formula	space group	theory	remark	magnetic moment [μB per formula unit]
MgCdS2	Pmc21	r2SCAN+rVV10	-	0.00
Ag2I4Ni	Fmm2	r2SCAN+U+rVV10	-	0.00
BHKO9P2Sc	P-1	r²SCAN	-	0.00
CdGa4NiO8	R3m	r2SCAN+U	-	0.00
Bi2Sr4Te	I-42d	r2SCAN+rVV10	-	0.00
Pt3SiTh2	P-1	r²SCAN	-	0.00
Cl6Cs2InLi	P-3m1	r2SCAN+rVV10	-	0.00
Cr3MgO8Zn	P63mc	r²SCAN	another spin order may be lower	6.01
Na3CrH6	C2/m	PBEsol+SOC	another spin order may be lower	3.0
Cl2F6Os	R-3	DFT-LDA	another spin order may be lower	2.00
Ge2MnO6	P42/mnm	r2SCAN+U	-	3.00
Hg2Pt3Se	I4/mmm	r²SCAN	-	0.00
Li2Rh	P-3m1	GGA-PBE	-	0.00
Ge2O5Sr	C2/c	HSE	-	0.00
AuBaGe3Sr	Fmmm	r²SCAN	-	0.00
CdMg4O5	I4/m	HSE	-	0.00
Mg2S3Sc	C2/m	r²SCAN	-	0.00
CsO2Sb	C2/c	r2SCAN+rVV10	-	0.00
CoHo3O6	Cmc21	r²SCAN	4f moments left out; the magnetic order is undecided	4.0
Al2Rh	Fm-3m	r²SCAN	-	0.00
Bi2MnO6Ti	P21	r2SCAN+U	-	0.00
Mg4TeSe3	Pmn21	r2SCAN+rVV10	-	0.00
Al6BrLiSb6	Pmn21	r2SCAN+rVV10	-	0.00
BeMgTe4Zn2	I-42m	HSEsol	-	0.00
F4MnZn	P4/mmm	GGA-PBE	another spin order may be lower	5.00
CdTe2Zn	I-42d	r2SCAN+rVV10	-	0.00
beta-MnO2	P42/mnm	GGA-PBE	-	0.00
FeCo2Ge	P4/mmm	GGA-PBEsol	-	5.22
Al3ZnZr2	R-3m	r2SCAN+rVV10	-	0.00
Fe2Ge3Mn4Si3	Imm2	GGA-PBEsol	another spin order may be lower	10.11
pyrite-type NiSe2	Pa-3	rev-vdW-DF2	-	0.00
Sc5SbSe4	Immm	r²SCAN	-	0.00